Q: What does DFT-r2SCAN give for the (100) surface of Nb2Si (Pnma) (ending in Nb over Nb and, on the other side, ending in Nb over 2 Si)?
A: The mean surface energy is 2.85 J/m² and the mean tensile surface stress averaged over directions is 2.4 N/m.